Calculated properties

crystal, space group, method, magnetic moment [μB per formula unit]
Cr2OCl2, "C2/c, no. 15", r2SCAN+U, 0.00
Ca2Sb, I4/mmm, r2SCAN+rVV10, 0.00